| crystal | symmetry | system | theory | result | expt. |
|---|---|---|---|---|---|
| gamma-CuBr | - | - | GGA-PBEsol | me* 0.11 m_e | electron mass 0.28 m_e (from emission band temperature shift, exciton-electron collision emission) |
| Cs2NaAsBr6 | Fm-3m | - | r2SCAN+rVV10 | highest value of the Brillouin figure n⁷p²/(ρv) 320.9 10⁻⁹ m² s/kg; pressure derivative of the average refractive index (dn/dP) 29.89 10⁻³ per GPa; stress-optical constant C_max 24.47 per TPa; maximum acousto-optic figure of merit M2 for longitudinal waves 36 10⁻¹⁵ s³/kg | - |
| HfZr2CN2 | P3m1 | - | r²SCAN | theoretical band gap 0.00 eV | - |
| LiMoO2 | C2/m | - | r2SCAN+U | D_calc 5.49 g/cm3; energy relative to competing phases -36 meV atom⁻¹ | - |
| MgMn2Sb2 | P-3m1 | - | r2SCAN+rVV10 | total magnetic moment per atom 0.00 μ_B/atom | - |
| ordered Sn0.5Si0.5O2 | Pnc2 | - | r²SCAN | D_calc 5.957 g/cm3; average nearest-neighbor distance 1.774 Å; lattice constant a 4.813 Å; b-axis length 4.477 Å; lattice parameter c 5.454 Å; average distance between Sn and its 6 nearest neighbours 2.042 Å | - |
| SmZn3 | Cmcm | - | GGA-PBE | bulk modulus B 66 GPa | - |
| groutite (MnO(OH)) | - | - | r2SCAN+U+rVV10 | largest site-resolved magnetic moment 3.30 Bohr magnetons; saturation magnetization 0.00 T; energy change from FM to the most stable non-FM ordering -35 meV per magnetic atom | - |
| LuSb3F12 | Cm | gap: HSE06, wavelength: 589, thickness: 500 | r2SCAN+D3 with independent particles and HSE06's gap, at 589 nm | sub-direct-gap refractive index n(589 nm) 1.70; Δn at 589 nm (for hν < direct Eg) 0.066 | - |
| GaAlN2 | P3m1 | - | PBE+D3 | mh* (harmonic average over directions) 0.647 m_e | - |
| Th3P4-type U3Sb4 | - | - | r²SCAN | total magnetic moment per atom 0.34 μ_B/atom | saturation moment per atom 0.669 μB (Th3P4 type) |
| CaZnO2 | P3m1 | - | LDA | static dielectric constant ε0 9.3 | - |